With r2SCAN, we obtain for the rubidium osmium oxide Rb5OsO6 (No. 12) an average Bader volume per Rb atom of 25.1 Å3, an average Bader volume per Os atom of 9.8 Å3 and an average Bader volume per O atom of 15.3 Å3.